Simulation summary

monoclinic CaVO3 [#12], (110) face, outermost layer O, subsurface V and, on the other side, outermost layer Ca, subsurface 2 O / r2SCAN meta-GGA / average surface energy of the two slab faces 1.24 J/m^2 / half the trace of the mean surface stress tensor (tensile positive) -2.2 N/m